Compound; Symmetry; Theory; Result
HoB2; P6/mmm; r2SCAN; "ΔSC (no 4f moments) 0.14 meV; relative width of the SC gap distribution (4f moments ignored) 69 %; λL (no 4f moments) 43 nm; coherence length ξ neglecting 4f moments 720 nm; phonon-enhanced Sommerfeld coefficient 2.8 mJ/(K² mol of formula units); sum of the spin-up and spin-down DOS at the Fermi energy 0.28 per eV per atom"
TmPtIn; P-62m; r2SCAN; "ΔSC (no 4f moments) 0.14 meV; λL (no 4f moments) 60 nm; coherence length ξ neglecting 4f moments 440 nm; phonon-enhanced Sommerfeld coefficient 7.4 mJ/(K² mol of formula units); sum of the spin-up and spin-down DOS at the Fermi energy 0.69 per eV per atom; Drude plasma energy 4.0 eV"